Task: estimate the r2SCAN result for L12 TaRh₃.
Answer: unit cell volume 57.68 Å³ and number of formula units Z 1

Q: What does PET-OMAD-S (machine-learned potential) give for orthorhombic NaBiS₂ in Fdd2, No. 43?
A: The unit cell volume (32 atoms) is 742.1 Å³.

Q: What does r2SCAN give for monoclinic K₃Pu₂TiS₆ in C2/m, No. 12?
A: The unit cell volume (24 atoms) is 607.9 Å³ and the volume per atom is 25.33 Å³.

Task: estimate the PBEsol result for orthorhombic PdCu₃ in Cmcm, No. 63.
Answer: unit cell volume 196.4 Å³ and number of atoms in the cell 16